Cs₂PbFeCl₆ (Immm) / r2SCAN+U+rVV10 / atomic volume: 30 Å³ per atom
CuIBr₅ (P1̄) / r2SCAN+rVV10 / atomic volume: 34 Å³ per atom
Ga4NP2As (P3m1) / PET-OMAD-S (machine-learned potential) / atomic volume: 18 Å³ per atom
ordered Cs₀.₃₇₅Rb₀.₁₂₅K₀.₅I (R3̄m) / r2SCAN+rVV10 / atomic volume: 48 Å³ per atom
Hf4Nb4TlSi8Sb4Te4 (Cmmm) / r2SCAN+rVV10 / atomic volume: 21 Å³ per atom
Ga₃B₂As₄Sb (Imm2) / HSE06 / atomic volume: 20 Å³ per atom
ScTiB₃ (Cmcm) / r2SCAN / atomic volume: 10 Å³ per atom
Co₇Ni₅ (Pmm2) / HISS (remark: doubtful: the cell isn't fully relaxed) / atomic volume: 12 Å³ per atom